r2SCAN meta-GGA predicts that Zr₂HfN₄ [P6₃/mmc] has a net moment of 0.00 μB per atom.
In experiments on BeTe (F-43m), the band gap is 2.8 eV (zinc blende, 300 K, indirect, optical reflection). G₀W₀@r2SCAN predicts that BeTe [F-43m] (on the r2SCAN structure) has a computed band gap of 3.22 eV.
r2SCAN meta-GGA gives CrAgTeO₆ [Cc] a highest phonon frequency of 697 cm-1, a highest longitudinal phonon frequency at gamma of 697 cm-1, a mean phonon frequency of 379 cm-1, a Debye temperature of the mean phonon frequency of 727 K, a widest phonon gap of 30 cm-1 and a zero point energy of 70.5 meV/atom.
DD-RSH-CAM predicts that the oxygen self-interstitial (Oᵢ) in tetragonal zirconium dioxide has a transition level above valence band (+2/0) of 2.25 eV, a transition level below conduction band (+2/0) of 4.40 eV, a transition level above valence band (0/-2) of 3.16 eV and a transition level below conduction band (0/-2) of 3.50 eV.